First-principles data

Formula & Functional & Remark & Result \\
\hline
cubic ZnTe(100) on a tetragonal Sr2ZnN2(001) substrate & r²SCAN+rVV10 with HSE06 band edges & - & valence band offset E_v(ZnTe) − E_v(Sr2ZnN2) -0.14 eV; conduction band offset E_c(ZnTe) − E_c(Sr2ZnN2) 0.27 eV \\
tetragonal Ba2CaWO6(112) on a cuprite Cu2O(110) substrate, coincidence cell 2 & r²SCAN+rVV10 with HSE06 band edges & - & valence band offset E_v(Ba2CaWO6) − E_v(Cu2O) -2.68 eV; conduction band offset E_c(Ba2CaWO6) − E_c(Cu2O) -0.385 eV \\
triclinic Te3SeO8(001) on a monoclinic PrCuS2(001) substrate & r²SCAN+rVV10 with HSE06 band edges & 4f levels left out & valence band offset E_v(Te3SeO8) − E_v(PrCuS2) -1.97 eV; conduction band offset E_c(Te3SeO8) − E_c(PrCuS2) -0.11 eV \\
monoclinic NdS2(100) on a chalcopyrite MgGeAs2(001) substrate & r²SCAN+rVV10 with HSE06 band edges & 4f levels left out & valence band offset E_v(NdS2) − E_v(MgGeAs2) -1.11 eV; conduction band offset E_c(NdS2) − E_c(MgGeAs2) -1.61 eV \\
I-42d CuInS2(101) on I-42d CuAlSe2(101) & r²SCAN+rVV10 with dielectric-dependent hybrid r²SCAN band edges & not checked against measurements & valence band offset E_v(CuInS2) − E_v(CuAlSe2) 0.17 eV; conduction band offset E_c(CuInS2) − E_c(CuAlSe2) -1.23 eV \\
I41/amd LuPO4(100) on F-43m InAs(110) & r²SCAN+rVV10 with HSE06 band edges & - & valence band offset E_v(LuPO4) − E_v(InAs) -3.78 eV; conduction band offset E_c(LuPO4) − E_c(InAs) 4.22 eV \\
Pnma GeS(100) on F-43m CdSe(110) & r²SCAN+rVV10 with HSE06 band edges & - & valence band offset E_v(GeS) − E_v(CdSe) 0.84 eV; conduction band offset E_c(GeS) − E_c(CdSe) 1.14 eV \\
P42/mnm FeF2(110) on Cmcm InI(010) & r²SCAN+rVV10 with HSE06 band edges & - & valence band offset E_v(FeF2) − E_v(InI) -0.64 eV; conduction band offset E_c(FeF2) − E_c(InI) 1.66 eV \\
Fm-3m K2S(110) on R-3m RbHoSe2(10-14) & r²SCAN+rVV10 with HSE06 band edges & 4f levels left out & valence band offset E_v(K2S) − E_v(RbHoSe2) -0.794 eV; conduction band offset E_c(K2S) − E_c(RbHoSe2) -0.00332 eV \\
tetragonal AgGaS2(101) on a chalcopyrite MgGeP2(101) substrate, coincidence cell 2 & r²SCAN+rVV10 with dielectric-dependent hybrid r²SCAN band edges & this method missed its lab check & valence band offset E_v(AgGaS2) − E_v(MgGeP2) -0.58 eV \\
P63/mmc WSe2(0001) on F-43m GaSb(111)A & r²SCAN+rVV10 with HSE06 band edges & - & valence band offset E_v(WSe2) − E_v(GaSb) -1.01 eV; conduction band offset E_c(WSe2) − E_c(GaSb) -0.205 eV \\
trigonal GeO2(10-10) on an orthorhombic MgB7(011) substrate & r²SCAN+rVV10 with HSE06 band edges & - & valence band offset E_v(GeO2) − E_v(MgB7) -3.50 eV; conduction band offset E_c(GeO2) − E_c(MgB7) -0.22 eV \\
P-421m BaSe3(001) on I4/mmm Ca4As2O(001) & r²SCAN+rVV10 with HSE06 band edges & - & valence band offset E_v(BaSe3) − E_v(Ca4As2O) -1.08 eV; conduction band offset E_c(BaSe3) − E_c(Ca4As2O) -1.08 eV \\
rhombohedral ZnGeO3(0001) on a trigonal Ge2As2Te5(0001) substrate & r²SCAN+rVV10 with HSE06 band edges & - & valence band offset E_v(ZnGeO3) − E_v(Ge2As2Te5) -1.49 eV; conduction band offset E_c(ZnGeO3) − E_c(Ge2As2Te5) 2.52 eV \\
C2/c Ta2O5(111) on R-3m RbLuO2(10-14) & r²SCAN+rVV10 with HSE06 band edges & - & valence band offset E_v(Ta2O5) − E_v(RbLuO2) -1.49 eV; conduction band offset E_c(Ta2O5) − E_c(RbLuO2) -1.98 eV \\
cubic LiBr(110) on an orthorhombic Rb2PtS2(013) substrate & r²SCAN+rVV10 with HSE06 band edges & - & valence band offset E_v(LiBr) − E_v(Rb2PtS2) -2.40 eV; conduction band offset E_c(LiBr) − E_c(Rb2PtS2) 1.32 eV \\
I-42d MgGeAs2(110) on I-42d AgGaSe2(110) & r²SCAN+rVV10 with HSE06 band edges & not checked against measurements & valence band offset E_v(MgGeAs2) − E_v(AgGaSe2) 0.36 eV; conduction band offset E_c(MgGeAs2) − E_c(AgGaSe2) 0.48 eV \\
monoclinic Bi2Se3O10(110) on a cubic BaS(100) substrate & r²SCAN+rVV10 with HSE06 band edges & - & valence band offset E_v(Bi2Se3O10) − E_v(BaS) -1.93 eV; conduction band offset E_c(Bi2Se3O10) − E_c(BaS) -0.306 eV \\
Fd-3m MgRh2O4(111) on P63/mmc MoSe2(0001) & r²SCAN+rVV10 with HSE06 band edges & - & valence band offset E_v(MgRh2O4) − E_v(MoSe2) -0.556 eV; conduction band offset E_c(MgRh2O4) − E_c(MoSe2) 1.16 eV \\
P-62m SrAs(10-10) on R3m MoS2(0001) & r²SCAN+rVV10 with HSE06 band edges & - & valence band offset E_v(SrAs) − E_v(MoS2) 0.65 eV; conduction band offset E_c(SrAs) − E_c(MoS2) -0.19 eV \\
hexagonal BeO(11-20) on a cubic Ge(100) substrate & r²SCAN+rVV10 with HSE06 band edges & - & valence band offset E_v(BeO) − E_v(Ge) -4.59 eV; conduction band offset E_c(BeO) − E_c(Ge) 4.34 eV \\
orthorhombic GeS(001) on a tetragonal BaHI(001) substrate & r²SCAN+rVV10 with HSE06 band edges & - & valence band offset E_v(GeS) − E_v(BaHI) 1.07 eV; conduction band offset E_c(GeS) − E_c(BaHI) -0.737 eV \\
cubic ZnSe(110) on a tetragonal Cu2HgGeS4(001) substrate, coincidence cell 2 & r²SCAN+rVV10 with HSE06 band edges & - & valence band offset E_v(ZnSe) − E_v(Cu2HgGeS4) -0.508 eV; conduction band offset E_c(ZnSe) − E_c(Cu2HgGeS4) 0.750 eV \\
P-3m1 Ge2Sb2Te5(0001) on F-43m InP(111)B & r²SCAN+rVV10 with HSE06 band edges & - & valence band offset E_v(Ge2Sb2Te5) − E_v(InP) 0.07 eV; conduction band offset E_c(Ge2Sb2Te5) − E_c(InP) -0.98 eV \\
tetragonal Si3Ge(110) [diamond structure (100)] on a tetragonal ZnSnP2(100) substrate & r²SCAN+rVV10 with dielectric-dependent hybrid r²SCAN band edges & not checked against measurements & valence band offset E_v(Si3Ge) − E_v(ZnSnP2) 0.01 eV; conduction band offset E_c(Si3Ge) − E_c(ZnSnP2) -0.97 eV \\
rhombohedral Sr3P2O8(0001) on a tetragonal InGaSb2(100) [zincblende (110)] substrate & r²SCAN+rVV10 with HSE06 band edges & - & valence band offset E_v(Sr3P2O8) − E_v(InGaSb2) -0.99 eV; conduction band offset E_c(Sr3P2O8) − E_c(InGaSb2) 6.43 eV \\
cubic PbS(111) on an α-GaGeTe(0001) substrate & r²SCAN+rVV10 with HSE06 band edges & - & valence band offset E_v(PbS) − E_v(GaGeTe) 0.53 eV \\
NaCl-type LiH(100) on a rhombohedral MoS2(0001) substrate & r²SCAN+rVV10 with HSE06 band edges & - & valence band offset E_v(LiH) − E_v(MoS2) 0.420 eV; conduction band offset E_c(LiH) − E_c(MoS2) 2.97 eV \\
monoclinic ScAl3N4(010) [wurtzite (11-20)] on a cubic CoCr2O4(111) substrate & r²SCAN+rVV10 with HSE06 band edges & - & valence band offset E_v(ScAl3N4) − E_v(CoCr2O4) -0.431 eV; conduction band offset E_c(ScAl3N4) − E_c(CoCr2O4) 0.756 eV \\
orthorhombic K2PtS2(001) on a monoclinic TaON(100) substrate & r²SCAN+rVV10 with HSE06 band edges & - & valence band offset E_v(K2PtS2) − E_v(TaON) 2.14 eV; conduction band offset E_c(K2PtS2) − E_c(TaON) 1.46 eV \\
cubic NaBr(100) on a cubic Mg2Sn(111) substrate & r²SCAN+rVV10 with HSE06 band edges & - & valence band offset E_v(NaBr) − E_v(Mg2Sn) -4.54 eV; conduction band offset E_c(NaBr) − E_c(Mg2Sn) 0.76 eV \\
cubic BaZrO3(100) on a hexagonal BN(0001) substrate & r²SCAN+rVV10 with HSE06 band edges & - & valence band offset E_v(BaZrO3) − E_v(BN) 0.40 eV; conduction band offset E_c(BaZrO3) − E_c(BN) -0.44 eV \\